AgCuPSe4 [No. 82]; r2SCAN+rVV10; vibrational entropy (50 K): 54.6 J/(mol K); vibrational entropy (100 K): 119.0 J/(mol K); vibrational entropy (200 K): 212.8 J/(mol K); vibrational entropy (298 K): 275.8 J/(mol K); vibrational entropy (600 K): 393.4 J/(mol K); vibrational entropy (1000 K): 481.6 J/(mol K)